DFT results

Sn2SbSe4 in Fdd2; r2SCAN+rVV10; atomic volume: 28.1 A^3/atom
orthorhombic NpPu2N3 in Immm, No. 71; r²SCAN; atomic volume: 15.2 A^3/atom